PET-OMat-S (machine-learned potential) gives CaTiPt2Ge in I-4m2 a unit cell volume of 194.5 Å³ and a number of formula units Z of 2.